First-principles data

| Compound | Symmetry | Theory | Mean distance from Zn to its 4 nearest neighbours [Å] | Mean distance from Mg to its 4 nearest neighbours [Å] |
|---|---|---|---|---|
| MgZn3O4 | Cm | DFT-PBEsol | 1.978 | 1.967 |